Computed values

Y2Ni3IrP4 (P-4m2); r2SCAN meta-GGA; energy above the convex hull 87 meV per atom; E_coh per atom 5.32 eV per atom; Fermi-level density of states 0.41 per eV per atom; band value of the electronic specific heat coefficient 9.7 mJ/(mol K²); volumetric mass density 7.60 g/cc; SOC-corrected formation energy -1.034 eV per atom
Zr5MgP6 (C2/m, No. 12); r2SCAN meta-GGA; energy above the convex hull 29 meV per atom; E_coh per atom 5.60 eV per atom; Fermi-level density of states 0.34 per eV per atom; band value of the electronic specific heat coefficient 9.6 mJ/(mol K²); volumetric mass density 4.96 g/cc